crystal & symmetry & theory & remark & result \\
\hline
ZnBe2Te3 & Cc & DFT-r2SCAN & - & rms displacement at 298 K (Zn, a) 0.107 Å; rms displacement at 298 K (Zn, b) 0.107 Å; rms displacement at 298 K (Zn, c) 0.109 Å; rms displacement at 298 K (Be, a) 0.105 Å; rms displacement at 298 K (Be, b) 0.104 Å; rms displacement at 298 K (Be, c) 0.105 Å \\
Ni5Pt & C2/m & DFT-r2SCAN & - & log moment slope with log volume 0.73; hydrostatic bulk modulus 203 GPa \\
Zr$_{2}$AgB$_{3}$ & P-3m1 & DFT-r2SCAN & - & shear strain at the peak stress 5 %; ideal shear strength of the (001) planes along a 3.0 GPa \\
FeC$_{2}$N$_{2}$S$_{2}$ & C2/m & DFT-r2SCAN & not the ground state; doubtful: it includes the strain energy of another functional's geometry & formation energy 0.1 eV/atom \\
Ti$_{2}$NbRh$_{3}$ & P4/mmm & DFT-r2SCAN & - & colour CIELAB (L*) 78; colour CIELAB (a*) 3; colour CIELAB (b*) 3; colour CIELAB (C*) 4 \\
Ca$_{4}$RuIr$_{2}$ & C2/m & DFT-r2SCAN & - & colour CIELAB (L*) 73; colour CIELAB (a*) 0.00; colour CIELAB (b*) -2; colour CIELAB (C*) 3 \\
TiF$_{4}$ (titanium tetrafluoride) & I4/mmm & r2SCAN+rVV10 & - & calculated layer band gap 3.81 eV; calculated layer least direct gap 3.87 eV \\
Cs$_{4}$Au$_{3}$Ag & Pmm2 & DFT-r2SCAN & - & volume 41 Å³/atom \\
BaGa$_{2}$SiSe$_{6}$ & P1 & at 0 K, r2SCAN & - & largest clamped Pockels coefficient r 5.28 pm/V; largest clamped n³r over the permittivity along the field 6.35 pm/V; clamped n³r in the best direction 77.5 pm/V \\
Rb$_{2}$MoO$_{3}$(SeO$_{3}$) & Pnma & DFT-r2SCAN & - & electrons per atom (filled shells, O 2p) 4.8; band centre from the valence band top (filled shells, O 2p) -2.03 eV \\
Ca$_{2}$TaMoO$_{6}$ & P2$_{1}$/c & r2SCAN+U shifted to the HSE06 gap & - & calculated onset above band gap 0.66 eV; onset of direct absorption at 10 per μm 3.30 eV; direct absorption at 589 nm 0.00 per μm; efficiency of an ideal solar cell 0.5 μm thick by direct absorption 3.9 % \\
Cu$_{2}$SnTe$_{3}$ & Cmc2$_{1}$ & DFT-PBEsol & - & density of states within about 0.4 eV of the Fermi level 0.333 states/eV per atom \\